DFT results

crystal; symmetry; theory; heat capacity at constant pressure at 300 K by PBEsol [J/(mol K)]
CaMg₉O₁₀; No. 47; PBEsol, quasi-harmonic to first order, at constant pressure; 394
Tb₂HgTl₃; No. 65; PBEsol, quasi-harmonic to first order, at constant pressure, with the electrons' part, if any; 156.0
Hf3Ta2Ga3H; P63/mcm; PBEsol, quasi-harmonic to first order, at constant pressure, with the electrons' part, if any; 210.6
ScCuGe; No. 189; PBEsol, quasi-harmonic to first order, at constant pressure, with the electrons' part, if any; 71.7
Sc₂Os₃Al; No. 194; PBEsol, quasi-harmonic to first order, at constant pressure, with the electrons' part, if any; 145.8
GaAl₄GeSb₄; No. 82; PBEsol, quasi-harmonic to first order, at constant pressure, with the electrons' part, if any; 234
AgScTi₂Te₆; No. 162; PBEsol, quasi-harmonic to first order, at constant pressure; 249
LaRhGeSi; No. 63; PBEsol, quasi-harmonic to first order, at constant pressure; 96.0